Computed values

r2SCAN meta-GGA gives L12 Pt3In (Pm-3m) an energy above the ground-state hull of 0.0 meV atom⁻¹, a cohesive energy per atom of 5.29 eV per atom, a D(EF) of 0.78 per eV per atom, a bare Sommerfeld coefficient of 7.32 mJ/(mol K²), a mass per unit volume of 17.97 g/cm^3 and a ΔHf (incl. SOC) of -0.402 eV per atom. In experiments on it, the Sommerfeld coefficient is 8.28 mJ/(mol K²) (Cu3Au type) and the density is 18.33 g/cm³ (yixunite, given as specific gravity).
r2SCAN meta-GGA gives Cd3BeS4 (I-42m) a molar heat capacity at constant volume at 50 K of 55.2 J/(mol K), a molar heat capacity at constant volume at 100 K of 102.4 J/(mol K), a molar heat capacity at constant volume at 200 K of 156.8 J/(mol K), a molar heat capacity at constant volume at 298 K of 176.8 J/(mol K), a molar heat capacity at constant volume at 600 K of 193.6 J/(mol K) and a molar heat capacity at constant volume at 1000 K of 197.6 J/(mol K).
r2SCAN meta-GGA predicts that tetragonal strontium nickel phosphide SrNi2P2 (I4/mmm) has a molar heat capacity at constant volume at 50 K of 32.0 J/(mol K), a molar heat capacity at constant volume at 100 K of 69.5 J/(mol K), a molar heat capacity at constant volume at 200 K of 103.0 J/(mol K), a molar heat capacity at constant volume at 298 K of 114.0 J/(mol K), a molar heat capacity at constant volume at 600 K of 122.0 J/(mol K) and a molar heat capacity at constant volume at 1000 K of 123.5 J/(mol K).
PBEsol, harmonic, at constant volume gives B1 titanium carbide (TiC) a vibrational heat capacity at 298 K from PBEsol harmonic phonon calculations of 33.6 J/(mol K). Experiment gives TiC (Fm-3m) a heat capacity of 8.08 cal/(mol K) (298.15 K, low-temperature calorimetry).
PBEsol+DMFT gives epsilon-triiron nitride (Fe3N) a Sommerfeld coefficient of 53.08 mJ/(mol K²).
r2SCAN+rVV10 predicts that Na2SrMgBi2 (Pmc21) has a vibrational entropy S_vib at T = 50 K of 46.2 J/(mol K), a vibrational entropy S_vib at T = 100 K of 112.8 J/(mol K), a vibrational entropy S_vib at T = 200 K of 203.4 J/(mol K), a vibrational entropy S_vib at T = 298 K of 259.8 J/(mol K), a vibrational entropy S_vib at T = 600 K of 363.0 J/(mol K) and a vibrational entropy S_vib at T = 1000 K of 439.2 J/(mol K).
r2SCAN meta-GGA predicts that HfTi2Ni4Sb4 (I-42m) has a molar heat capacity at constant volume at 50 K of 60 J/(mol K), a molar heat capacity at constant volume at 100 K of 160 J/(mol K), a molar heat capacity at constant volume at 200 K of 234 J/(mol K), a molar heat capacity at constant volume at 298 K of 255 J/(mol K), a molar heat capacity at constant volume at 600 K of 270 J/(mol K) and a molar heat capacity at constant volume at 1000 K of 273 J/(mol K).
r2SCAN meta-GGA predicts that rhombohedral scandium iridium silicide Sc2Ir3Si (R-3m) has an energy above the ground-state hull of 29 meV atom⁻¹, a cohesive energy per atom of 6.73 eV per atom, a D(EF) of 0.55 per eV per atom, a bare Sommerfeld coefficient of 7.80 mJ/(mol K²), a mass per unit volume of 12.08 g/cm^3 and a ΔHf (incl. SOC) of -1.041 eV per atom.